yttrium copper oxide (Y₂Cu₂O₅) in Pna2₁ by r2SCAN+U → maximum altermagnetic splitting ΔE_max 0.07 eV, mean altermagnetic band splitting 0.008 eV, altermagnetic (AM) stabilisation energy ΔE = min(E_non-AM) − min(EAM) 0.2 meV per magnetic atom